Q: What does DFT (r2SCAN) give for a carbon–arsenic defect pair (C_As–As_Ga) in gallium(III) arsenide?
A: The lowest energy found relative to the nearest pair (charge +1, 4.7 Å apart) is -0.03 eV.